Calculated properties

Calculations on Al6Cu2Ni in Immm, orthorhombic with r2SCAN meta-GGA yield a daylight through a 10 nm film of 59 %, a width of hyperbolic range of 0.00 eV and a mean interband ε2 from 800 to 2500 nm of 12.

With r²SCAN+rVV10, we obtain for Bi3Te4 in Cmmm a daylight through a 10 nm film of 14 %, a width of hyperbolic range of 0.00 eV and a mean interband ε2 from 800 to 2500 nm of 8.9.